PBEsol gives hexagonal Ti3Sn a unit-cell volume (8 atoms) of 138.5 Å³ and a volume per atom of 17.32 Å³.

r²SCAN gives LiZnVO4 (No. 146) a cell volume (hexagonal axes) of 1632 Å³ and a number of formula units Z of 18.

r²SCAN gives Mg2Rh2Al (No. 71) a cell volume (Z = 2) of 165.0 Å³.

MACE-MPA-0+D3(BJ) (machine-learned potential) predicts that Sb2Se3 (No. 62) has a cell volume V (20 atoms) of 547.5 Å³ and a volume per atom of 27.38 Å³.

PBEsol gives Cs2Sn2BrCl5 (No. 139) a unit cell volume of 684.9 Å³, a number of formula units Z of 2 and a volume per atom of 34.25 Å³.

RPBE+D3 gives InAlPSb (No. 160) a cell volume V (hexagonal axes) of 331.7 Å³ and a number of formula units Z of 3.

HSE06+D3(BJ) predicts that Tl2Ga2S3Se (No. 160) has a unit-cell volume (hexagonal axes) of 581.1 Å³ and a number of formula units Z of 3.

r2SCAN+U gives La2TbTiO6 (No. 47) a cell volume (Z = 1) of 154.8 Å³ and a volume per atom of 15.48 Å³.